Task: estimate the revTPSS result for Zr$_{5}$Te$_{4}$ [I4/m].
Answer: theoretical band gap 0.00 eV

Q: What does r²SCAN+SOC give for K$_{2}$BaMnV$_{2}$O$_{8}$ [P-3m1] (-2% biaxial strain in the (11-20) plane)?
A: The theoretical band gap is 2.01 eV.

Q: What does DFT-HSE06 give for Rb2Pa2PuTe6 [C2/m]?
A: The theoretical band gap is 0.38 eV.

Task: estimate the DFT-HSE06 result for Cs$_{2}$ReO$_{2}$F$_{4}$ [C2/m].
Answer: theoretical band gap 3.33 eV

Q: What does DFT-r2SCAN give for the (100) surface of Y2InSn2 [P4/mbm] (15.4 Å film)?
A: The theoretical band gap is 0.00 eV.

Q: What does HISS give for ScCr$_{6}$Ge$_{6}$ [P6/mmm]?
A: The theoretical band gap is 0.00 eV.

Task: estimate the DFT-HSE06 result for Sr(OH)$_{2}$·H$_{2}$O [Pmc2$_{1}$].
Answer: theoretical band gap 6.33 eV

Task: estimate the DFT-HSE06 result for K$_{2}$Tl(HF$_{2}$)F$_{4}$ [P-1].
Answer: theoretical band gap 4.86 eV